Computed values

According to PBEsol+DMFT, 1T-VTe2 (+3% biaxial strain in the (0001) plane, other dimensions held) has an electronic heat capacity coefficient γ of 20.157 mJ/(mol K²).

According to PBEsol+DMFT, tetragonal Nb3WMo4 (#123) has an electronic heat capacity coefficient γ of 11.448 mJ/(mol K²).

At the PBEsol+DMFT level, CoAl (P3m1) shows an electronic heat capacity coefficient γ of 15.304 mJ/(mol K²).

At the r²SCAN+U level, rhombohedral MnCrTi(PO4)3 (#161) shows an isochoric heat capacity (50 K) of 38 J/(mol K), an isochoric heat capacity (100 K) of 112 J/(mol K), an isochoric heat capacity (200 K) of 223 J/(mol K), an isochoric heat capacity (298 K) of 292 J/(mol K), an isochoric heat capacity (600 K) of 387 J/(mol K) and an isochoric heat capacity (1000 K) of 423 J/(mol K).